Simulation summary

r2SCAN run on ZrAg3 (Pmmn) finished: maximum ρλ over the transport axes = 19.6 ×10⁻¹⁶ Ω m²
r2SCAN run on VFe5Pt6 (Cmmm, #65) finished: maximum ρλ over the transport axes = 15.7 ×10⁻¹⁶ Ω m², current spin polarization = 30 %
r2SCAN run on Y3Pd4Al2 (C2/m) finished: maximum ρλ over the transport axes = 29.0 ×10⁻¹⁶ Ω m²
r2SCAN run on HfNiCu (I4mm, #107) finished: maximum ρλ over the transport axes = 17.8 ×10⁻¹⁶ Ω m²
r2SCAN run on Ti8FeCo2 (C2/m) finished: maximum ρλ over the transport axes = 35.7 ×10⁻¹⁶ Ω m²
r2SCAN run on ScPd2Zn9 (R-3m) finished: maximum ρλ over the transport axes = 36.3 ×10⁻¹⁶ Ω m²
r2SCAN+rVV10 run on Ni5IrTe12 (C2/m, #12) finished: maximum ρλ over the transport axes = 39.6 ×10⁻¹⁶ Ω m²
r2SCAN run on La6RuGa2 (P-62m) finished: maximum ρλ over the transport axes = 26.1 ×10⁻¹⁶ Ω m²